Simulation summary

Task: estimate the r2SCAN result for Ba3SrBiO6 (space group R-3).
Answer: highest polar longitudinal optical phonon frequency 497 cm^-1

Task: estimate the HSE06 + SOC result for free holes in CdMg14O16Zn (space group No. 47).
Answer: maximum PF/τ at room temperature 7.0 ×10¹⁰ W/(m K² s), maximum PF/τ at 600 K 13 ×10¹⁰ W/(m K² s) and maximum PF/τ at 900 K 19 ×10¹⁰ W/(m K² s)

Q: What does r2SCAN give for the (10-10) surface of Sc2Fe3Si (space group P63/mmc) (ending in Sc2Fe over 2 Fe)?
A: The surface formation energy is 2.0 J/m2.

Q: What does r2SCAN + SOC give for mobile electrons in CaLaNS (space group No. 160)?
A: The thermoelectric power (TEP) at 900 K with doping of 1e+18 per cubic centimetre is -704 μV K⁻¹, the thermoelectric power (TEP) at 900 K with doping of 1e+19 per cubic centimetre is -506 μV K⁻¹, the thermoelectric power (TEP) at 900 K with doping of 1e+20 per cubic centimetre is -310 μV K⁻¹ and the thermoelectric power (TEP) at 900 K with doping of 1e+21 per cubic centimetre is -131 μV K⁻¹.

Task: estimate the r2SCAN result for CrO6PtSn (space group No. 102) (T = 600 K).
Answer: median heat-carrier MFP 39 nm, thermal-conductivity-weighted median phonon group velocity 3.5 km s⁻¹ and τ_median of heat-conducting phonons 9.2 ps

Q: What does r2SCAN+rVV10 give for ScSe4Sr2Y (space group No. 10)?
A: The average partial charge on strontium by Bader partitioning is 1.40 e, the average partial charge on yttrium by Bader partitioning is 1.79 e, the average partial charge on scandium by Bader partitioning is 1.63 e and the average partial charge on selenium by Bader partitioning is -1.56 e.

Q: What does r2SCAN with HSE06 band edges give for crystalline Mo3WN4 on amorphous HfO2 with 2 O/nm² between them (remark: a learned potential made the glass; doubtful)?
A: The hole injection barrier is 3.527 eV.

Q: What does r2SCAN give for Au2RhTa (space group No. 51)?
A: The real part ε1 of the complex permittivity for 633 nm light is 5.2 and the imaginary part of the dielectric function at 633 nm is 22.

Task: estimate the r2SCAN+U result for CoCuO12V4 (space group No. 1).
Answer: ratio of bulk modulus to shear modulus 2.11, speed of longitudinal sound waves 5.57 km s⁻¹, shear wave velocity 3.00 km s⁻¹, average speed of sound 3.35 km s⁻¹, θ_Debye 423 K and minimum lattice thermal conductivity 1.2 W m⁻¹ K⁻¹

Q: What does r2SCAN give for Pd14AuIn (space group Amm2)?
A: The 4d orbital population per Pd atom (occupied states) is 9.3, the DOS-weighted average of E − EF over occupied Pd 4d states is -2.44 eV, the 5d orbital population per Au atom (occupied states) is 9.7, the DOS-weighted average of E − EF over occupied Au 5d states is -4.39 eV, the 5s orbital population per In atom (occupied states) is 1.1 and the DOS-weighted average of E − EF over occupied In 5s states is -6.53 eV.

Task: estimate the r2SCAN+rVV10 result for manganese phosphorus trisulfide (MnPS3) (space group No. 148) (T = 600 K).
Answer: phononic part of the thermal conductivity for heat flow along the crystallographic a axis 3.0 W m⁻¹ K⁻¹, κL,b 3.0 W m⁻¹ K⁻¹ and κph ∥ c 0.84 W m⁻¹ K⁻¹

Task: estimate the r2SCAN result for Ba3CuPu2O9 (space group C2/m).
Answer: Cu spin moment magnitude (with SOC) 0.63 μ_B and Pu spin moment magnitude (with SOC) 2.59 μ_B

Task: estimate the r2SCAN+rVV10 result for P-3m1 Rb2PtC2(10-10) on P21/m HfSe3(001).
Answer: work of separation (WoS) 0.34 J/m2, shortest interfacial contact distance 3.38 Å and interface dipole Δ -2.22 eV

Q: What does r2SCAN give for the (100) surface of Li2CuO2 (space group C2/m) (ending in Li over O)?
A: The displacement of surface lithium atoms away from the middle of the slab is -0.30 Å.

Task: estimate the r2SCAN+rVV10 result for monolayer MoS2 on Au(100).
Answer: unrelaxed work of adhesion 0.723 J/m2, sheet-to-surface distance 2.68 Å, WF of the contact 5.20 eV and vacuum level with the sheet relative to that without it -0.306 eV

Task: estimate the r2SCAN result for BaCu2Ga2Al (space group Cmcm).
Answer: plasma energy 3.08 eV, Fermi velocity vF (rms) 5.53 ×10⁵ m/s, electrical resistivity times electron MFP 30.2 ×10⁻¹⁶ Ω m², ħω_p,min 2.14 eV, max. plasma freq. 3.51 eV and best-axis ρλ 23.7 ×10⁻¹⁶ Ω m²

Task: estimate the r2SCAN result for Al5W (space group No. 182).
Answer: Drude plasma frequency 4.0 eV, root-mean-square Fermi velocity 0.78 ×10⁶ m/s, total density of states at EF (spin up + spin down) 0.15 per eV per atom, electron–phonon coupling constant λ 0.16, transport electron-phonon coupling constant 0.17 and λtr-weighted median phonon energy 27 meV

Task: estimate the HSE06 result for Cl6Rb2Se (space group No. 225).
Answer: calculated electronic band gap 3.2 eV

Task: estimate the HSE06 + SOC result for free holes in AgNa3O2 (space group No. 72).
Answer: thermoelectric power (TEP) at 600 K with doping of 1e+18 per cubic centimetre 616 μV K⁻¹, thermoelectric power (TEP) at 600 K with doping of 1e+19 per cubic centimetre 418 μV K⁻¹, thermoelectric power (TEP) at 600 K with doping of 1e+20 per cubic centimetre 232 μV K⁻¹ and thermoelectric power (TEP) at 600 K with doping of 1e+21 per cubic centimetre 95 μV K⁻¹

Task: estimate the r2SCAN result for Ba4GeS8Si (space group No. 26) (remark: signs depend on the cell's orientation).
Answer: second-order NLO tensor element d33 -0.87 pm/V, second-order NLO tensor element d32 0.73 pm/V and second-order NLO tensor element d31 -0.72 pm/V

Q: What does r2SCAN give for SrAl2O4 (space group P21)?
A: The crystallographic density Dx is 3.56 g/cm3, the energy relative to competing phases is -7 meV atom⁻¹ and the cohesive energy is 6.23 eV per atom.

Q: What does r2SCAN+rVV10 give for KPaS2 (space group No. 166)?
A: The plasma energy is 1.25 eV, the Fermi velocity vF (rms) is 1.79 ×10⁵ m/s, the electrical resistivity times electron MFP is 58.1 ×10⁻¹⁶ Ω m², the ħω_p,min is 0.22 eV, the max. plasma freq. is 1.53 eV and the best-axis ρλ is 39.2 ×10⁻¹⁶ Ω m².

Task: estimate the r2SCAN result for O6TeTm2 (space group No. 136).
Answer: thermal-conductivity-weighted median phonon mean free path at room temperature from r2SCAN BTE calculations 45.9 nm, Tr(κL)/3 of the isotopically pure material at room temperature (BTE, r2SCAN functional) 11.95 W m⁻¹ K⁻¹, four-phonon scattering rate of heat-carrying phonons normalized to their total rate at room temperature (Boltzmann equation, r2SCAN functional) 6.7 % and bulk-normalised phonon thermal conductivity κph/κph,bulk at grain size d = 50 nm and T = 300 K (r2SCAN) 48.3 %

Task: estimate the r2SCAN result for MgN14P8 (space group No. 63).
Answer: 3p orbital population per P atom (occupied states) 1.5, normalized first moment of the occupied P 3p projected density of states about the VBM -7.26 eV, 2p orbital population per N atom (occupied states) 4.3 and normalized first moment of the occupied N 2p projected density of states about the VBM -4.01 eV